DFT results

Calculations on cubic Cs₃KI₄ in Pm3̄m with PBEsol yield an orientationally averaged effective hole mass (harmonic average) of 1.074 m_0, a G_VRH of 4.71 GPa, a Young's modulus E in the Hill approximation of 12.28 GPa, a maximum phonon frequency at Γ (simulation cell) of 73.39 cm-1, a mixing energy relative to KI and CsI in the Fm3̄m structure of 17.46 meV/atom and a νH of 0.304.